r2SCAN+SOC gives Ga3FeSc3Ge2 in P-62m a MAE/V of 0.17 MJ/m³ and a magnetocrystalline anisotropy (MCA) of 0.16 meV per magnetic atom.
r2SCAN+SOC predicts that Zn2MnGe in P4/mmm has a MAE/V of 0.16 MJ/m³ and a magnetocrystalline anisotropy (MCA) of 0.057 meV per magnetic atom.
r2SCAN+SOC predicts that MgVNi14 in P4/mmm has a MAE/V of 0.27 MJ/m³, a magnetocrystalline anisotropy (MCA) of 0.023 meV per magnetic atom, an anisotropy field of 1.4 T, a magnetic hardness parameter κ of 1.22, a theoretical maximum energy product of 45 kJ/m³ and a net spin magnetization of 0.48 T.
r2SCAN+SOC gives MnCu4Al in Cmmm a MAE/V of 0.073 MJ/m³, a magnetocrystalline anisotropy (MCA) of 0.034 meV per magnetic atom, an anisotropy field of 0.31 T, a magnetic hardness parameter κ of 0.51, a theoretical maximum energy product of 71 kJ/m³ and a net spin magnetization of 0.60 T.